DFT results

At the r²SCAN level, a neutral Ta vacancy in TaW3 (Fm-3m) (Ta-rich) (remark: ends as W on Ta's site beside a vacancy of W) shows a formation energy E$_f$ of 4.23 eV.
According to r²SCAN, a neutral titanium vacancy (V$_{Ti}$) in B19 TiAu martensite (μ_Ti at the Ti-rich limit) has a formation energy E$_f$ of 2.06 eV.
According to r²SCAN, a neutral zinc vacancy (V$_{Zn}$) in monoclinic AgZnInSe$_3$ (Cm) (μ_Zn at the Zn-rich limit) has a formation energy E$_f$ of 2.12 eV.
At the HSE level, a neutral molybdenum vacancy (V$_{Mo}$) (site 2 of 2) in triclinic Mo$_2$ZnO$_4$ (P-1) (relative to the pure elements, supercell of 42 atoms) (remark: doubtful: it includes the strain energy of another functional's geometry) shows a formation energy E$_f$ of 0.39 eV.